First-principles data

| Formula | Space group | Functional | Remark | Magnetic moment [μB per formula unit] |
|---|---|---|---|---|
| tetragonal GeLaPtRhSi | P4/nmm | DFT-r2SCAN | - | 0.00 |
| tetragonal Mg30NiO32Sr | P4/mmm | r2SCAN+U | the magnetic order is undecided | 2.00 |
| monoclinic Co3Mn | C2/m | DFT (LDA) | doubtful: the run may have ended in a false, metastable or unconverged electronic or spin state | 0.00 |
| monoclinic I6Sn2V | C2/m | rVV10 | - | 3.00 |
| hexagonal Ba5Nb3O13 | P63/m | DFT-r2SCAN | - | 0.00 |
| rhombohedral Ge5Te6 | R-3 | DFT-r2SCAN | - | 0.00 |
| AgHg2BSe4 | I-4 | r2SCAN+rVV10 | - | 0.00 |
| rhombohedral BiLa2O6Ru | R3 | DFT-r2SCAN | another spin order may be lower | 1.0 |
| MnCo2B3 | P212121 | DFT-r2SCAN | - | 2.72 |
| trigonal CMo2N3Ti2 | P3m1 | DFT-PBE | another spin order may be lower | 1.18 |
| Ti3Mn5Al | C2/m | DFT-r2SCAN | the magnetic order is undecided | 2.90 |
| trigonal Ge3MoZr4 | P-31m | DFT-r2SCAN | - | 0.00 |
| FePd6 | C2/m | DFT-r2SCAN | - | 5.41 |
| Ba2AuO3Br | Cmcm | DFT-r2SCAN | - | 0.00 |
| triclinic CoNiO3 | P-1 | r2SCAN+U | - | 0.00 |
| cubic Se7TeZn8 | F-43m | r2SCAN+rVV10 | - | 0.00 |
| monoclinic Ag2CdGeSSe3 | Cm | HSE06+D3 | - | 0.00 |
| orthorhombic NiO4Te | Imma | DFT-r2SCAN | not the ground state | 2.00 |
| CoW | Pm-3m | SCAN | not the ground state | 2.20 |
| monoclinic Ca4C3H4 | C2/m | r2SCAN+rVV10 | - | 0.00 |
| LaCoGe3 | I4mm | r2SCANh | - | 0.00 |
| Ca2Co2CuO5 | Amm2 | DFT-PBEsol | another spin order may be lower | 3.40 |
| hexagonal Ge2Pu | P6/mmm | WC+SOC | not the ground state | 5.07 |
| cubic S4TaTl3 | I-43m | r2SCAN+rVV10 | - | 0.00 |
| hexagonal InMn4O8 | P63mc | DFT-r2SCAN | another spin order may be lower | 15.00 |
| VPdAs | P-62m | DFT-r2SCAN | - | 0.00 |
| tetragonal BaNOSc | P4/nmm | r2SCAN+rVV10 | - | 0.00 |
| Ba2InSbTe5 | Pnma | r2SCANh | - | 0.00 |
| hexagonal CdSmSn | P-62m | DFT-r2SCAN | 4f moments left out | 0.00 |
| tetragonal H4Na2Pt | I4/mmm | DFT-HSE06 | - | 0.00 |
| trigonal IMn2P | P3m1 | rev-vdW-DF2 | not the ground state | 8.84 |
| tetragonal GePb3Te4 | P4/mmm | r2SCAN+rVV10 | - | 0.00 |